Computed values

With HSE06, we obtain for NaLiGaSbS4 in P2/m, #10 a calculated VBM–CBM gap of 0.90 eV.
With vdW-DF-cx, we obtain for Sr3Ca2Bi2O2 in P-4m2, #115 a lowest ω_opt(Γ) (< 0 if imaginary) of 40.69 1/cm.
With r2SCAN, we obtain for Ta2NbIn in P4/mmm, #123 a N(EF) of 0.45 per eV per atom.
With r2SCAN with HSE06 band edges, we obtain for a Na-on-Hf antisite in NASICON-type NaHf2(AsO4)3 (remark: further charges may be stable) a zero-phonon line (ZPL) for electron capture at q = -2 of 3.98 eV, a relaxation energy E_rel (electron capture, initial charge -2) of 1.45 eV, an average vibrational quantum for electron capture by a centre of charge -2 of 71 meV, a classical barrier for electron capture by multiphonon emission at a center of charge -2 of 1.11 eV, a PL band maximum ħω_max for radiative capture of a CBM electron in charge state -2 of 2.53 eV and a luminescence band width at 300 K for capture of an electron by the defect with charge -2 of 0.81 eV.